## cubic TlI
rVV10 results
TO phonon at Γ: 35.9 cm⁻¹
experiment: zone-centre TO phonon = 52 cm⁻¹ (CsCl type)

## orthorhombic NdGaO3
r2SCANh results
remark: the highest polar mode's
TO phonon at Γ: 609 cm⁻¹